{"compound": "AlGaAs₂O₈", "space_group": "I4̄m2", "method": "r²SCAN+D3(BJ)", "unit cell volume [Å³]": 240.0, "number of atoms in the cell": 24}
{"compound": "BaCuNiAs₂", "space_group": "I4̄m2", "method": "PBE", "unit cell volume (10 atoms) [Å³]": 207.8, "volume per atom [Å³]": 20.78}
{"compound": "Sn₆Nb₅Se₁₆", "space_group": "C2", "method": "r²SCAN+rVV10", "unit cell volume [Å³]": 1306, "number of formula units Z": 2}
{"compound": "BaSrAlGe", "space_group": "Amm2", "method": "PET-OMat-S (machine-learned potential)", "unit cell volume (Z = 2) [Å³]": 269.7}
{"compound": "CuAgP₂N₄", "space_group": "I4̄", "method": "MACE-MPA-0 (machine-learned potential)", "unit cell volume (Z = 2) [Å³]": 167.0}
{"compound": "Pd₈Pt₂Al", "space_group": "C2/m", "method": "r2SCAN", "unit cell volume [Å³]": 325.4, "number of atoms in the cell": 22}
{"compound": "MnRu₃", "space_group": "P4/mmm", "method": "PBEsol", "remark": "doubtful", "unit cell volume [Å³]": 50.69, "number of formula units Z": 1}
{"compound": "In₅AlN₆", "space_group": "Cmmm", "method": "HSE06", "unit cell volume (24 atoms) [Å³]": 285.2}
{"compound": "C₁₄H₁₁ClO₂", "space_group": "P1̄", "method": "r²SCAN+rVV10", "unit cell volume (Z = 2) [Å³]": 543.8, "volume per atom [Å³]": 9.710}
{"compound": "ErCrFe₁₁", "space_group": "Imm2", "method": "PBE", "unit cell volume (26 atoms) [Å³]": 329.4}
{"compound": "DyMn₂O₆", "space_group": "P3̄1m", "method": "SevenNet-0 (machine-learned potential)", "remark": "not the ground state", "unit cell volume (9 atoms) [Å³]": 105.5, "volume per atom [Å³]": 11.72}
{"compound": "AgBi₂As", "space_group": "P4mm", "method": "r2SCAN", "unit cell volume (Z = 1) [Å³]": 106.0}
{"compound": "anti-Ruddlesden-Popper Ca₄Sb₂O", "method": "PBE", "unit cell volume [Å³]": 363.5, "number of atoms in the cell": 14}
{"compound": "In₂Al₂AsP₃", "space_group": "P4̄m2", "method": "LDA", "unit cell volume [Å³]": 182.5, "number of formula units Z": 1}
{"compound": "CaTi₂NbIn₂", "space_group": "P4/mmm", "method": "r2SCAN", "unit cell volume (Z = 1) [Å³]": 127.9}
{"compound": "TlSc(CO₃)₂", "space_group": "C2/c", "method": "r2SCAN", "unit cell volume [Å³]": 526.4, "number of atoms in the cell": 40, "volume per atom [Å³]": 13.16}
{"compound": "AgCuHgGeS₄", "space_group": "I4̄", "method": "PBEsol", "unit cell volume [Å³]": 333.9, "number of atoms in the cell": 16, "volume per atom [Å³]": 20.87}
{"compound": "ullmannite-type IrSbSe", "method": "PBEsol", "unit cell volume [Å³]": 236.5, "number of formula units Z": 4}
{"compound": "Ti2CuZn", "space_group": "I4/mmm", "method": "HSE06", "unit cell volume [Å³]": 119.2, "number of atoms in the cell": 8}
{"compound": "Ca₅Ga₂As₄", "space_group": "Cmce", "method": "PBEsol", "unit cell volume (44 atoms) [Å³]": 1246, "volume per atom [Å³]": 28.32}
{"compound": "Mn2AlSi3B24", "space_group": "Pmn21", "method": "r2SCAN", "unit cell volume (60 atoms) [Å³]": 568.2, "volume per atom [Å³]": 9.470}
{"compound": "Ge2Mo3C3Sn2", "space_group": "P3m1", "method": "vdW-DF-cx", "unit cell volume [Å³]": 176.4, "number of formula units Z": 1}
{"compound": "AgPbO₂", "space_group": "R3̄m", "method": "r2SCAN", "unit cell volume (hexagonal axes) [Å³]": 213.4, "number of formula units Z": 3}
{"compound": "Pd2GeAs", "space_group": "Pmn21", "method": "r2SCAN", "unit cell volume [Å³]": 133.1, "number of formula units Z": 2}
{"compound": "MoCrC₂", "space_group": "P6̄m2", "method": "r2SCAN", "unit cell volume (Z = 1) [Å³]": 37.32}
{"compound": "Fe₂Co₃Ag₃", "space_group": "P4mm", "method": "SevenNet-l3i5 (machine-learned potential)", "unit cell volume (8 atoms) [Å³]": 113.1, "volume per atom [Å³]": 14.14}
{"compound": "In₃GaSbAs₃", "space_group": "P3m1", "method": "PET-OMat-S (machine-learned potential)", "unit cell volume [Å³]": 239.3, "number of formula units Z": 1}
{"compound": "WS₂", "space_group": "P6̄m2", "method": "LDA+SOC", "unit cell volume [Å³]": 57.46, "number of formula units Z": 1}
{"compound": "WCo₅", "space_group": "Cmmm", "method": "MACE-MPA-0 (machine-learned potential)", "unit cell volume (12 atoms) [Å³]": 136.6}
{"compound": "Sr₃Pd₂Au₉", "space_group": "Immm", "method": "r2SCAN", "unit cell volume [Å³]": 607.6, "number of formula units Z": 2}
{"compound": "In3PAs2", "space_group": "Immm", "method": "GFN1-xTB (tight binding)", "unit cell volume (12 atoms) [Å³]": 234.4, "volume per atom [Å³]": 19.53}
{"compound": "La₉Sb₅O₅", "space_group": "P4/n", "method": "r²SCAN+rVV10", "unit cell volume [Å³]": 1016, "number of atoms in the cell": 38}